Simulation summary

CsBaBi (space group No. 129)
functional: r²SCAN+rVV10
unit-cell volume (6 atoms): 322.6 Å³
volume per atom: 53.77 Å³

ScRhGa5 (space group No. 123)
functional: PET-OMat-S (machine-learned potential)
cell volume V (Z = 1): 121.8 Å³
volume per atom: 17.40 Å³

TlScO2 (space group No. 59)
functional: r²SCAN
cell volume (8 atoms): 127.7 Å³
volume per atom: 15.96 Å³

C5H6N4O (space group P21)
functional: HSE06+D3
cell volume (64 atoms): 576.5 Å³